Crystal, Space group, Method, Result
ZnCo4Hf3, R-3m, rev-vdW-DF2, total magnetic moment 1.96 μB per formula unit
AlF3, Cmmm, DFT-r2SCAN, net moment per formula unit 0.00 μB
CaNa2SiO4, I-4, DFT-r2SCAN, magnetic moment 0.00 μB per formula unit
Ta4Cs2O11, P3m1, DFT-PBEsol, total magnetic moment 0.00 μB/formula unit